Simulation summary

D022 VPd3 in I4/mmm, #139
functional: r²SCAN
volume-normalised absorption cross-section of a small spherical particle in water over 400–700 nm: 11 μm²/μm³
volume-normalised absorption cross-section of a small spherical particle in water over 700–1350 nm: 3.5 μm²/μm³

Y2RhCu in P4/mmm
functional: r²SCAN
volume-normalised absorption cross-section of a small spherical particle in water over 400–700 nm: 25 μm²/μm³
volume-normalised absorption cross-section of a small spherical particle in water over 700–1350 nm: 7.1 μm²/μm³

La3AgAl2 in P4/mmm
functional: r²SCAN
volume-normalised absorption cross-section of a small spherical particle in water over 400–700 nm: 18 μm²/μm³
volume-normalised absorption cross-section of a small spherical particle in water over 700–1350 nm: 3.7 μm²/μm³

CdSnSbAs in R3m, #160
functional: r2SCAN+rVV10
volume-normalised absorption cross-section of a small spherical particle in water over 400–700 nm: 7.8 μm²/μm³
volume-normalised absorption cross-section of a small spherical particle in water over 700–1350 nm: 2.9 μm²/μm³

Ba3Ag2In3 in C2/m, #12
functional: r²SCAN
volume-normalised absorption cross-section of a small spherical particle in water over 400–700 nm: 34 μm²/μm³
volume-normalised absorption cross-section of a small spherical particle in water over 700–1350 nm: 6.1 μm²/μm³

SbAs3 in Pmm2, #25
functional: r²SCAN
volume-normalised absorption cross-section of a small spherical particle in water over 400–700 nm: 6.9 μm²/μm³
volume-normalised absorption cross-section of a small spherical particle in water over 700–1350 nm: 2.5 μm²/μm³